Calculations on Cs2SnO3 in No. 63 with r²SCAN yield a cell volume of 513.1 Å³ and a number of formula units Z of 4.
With r²SCAN, we obtain for HfZrTiSi4SbSe in No. 38 a conventional cell volume (36 atoms) of 630.4 Å³.
With EAM (force field), we obtain for Fe7Co5Ni2 in No. 10 a unit cell volume (14 atoms) of 159.8 Å³ and a volume per atom of 11.42 Å³.
Calculations on fluorite-type SrCl2 with PBEsol yield a cell volume (12 atoms) of 330.6 Å³ and a volume per atom of 27.55 Å³.
With r²SCAN+rVV10, we obtain for TlH2PO3 in P1 a unit cell volume (7 atoms) of 95.55 Å³.
With PET-OMAD-S (machine-learned potential), we obtain for InBSb2 in R3m a volume of the unit cell (hexagonal axes) of 301.8 Å³ and a number of formula units Z of 3.
Calculations on Hf4C3N in No. 166 with PET-OMat-S (machine-learned potential) yield a unit cell volume (hexagonal axes) of 296.1 Å³ and a number of formula units Z of 3.
With PBEsol, we obtain for Zn6SeS2Te3 in P31m a unit cell volume (Z = 1) of 287.6 Å³.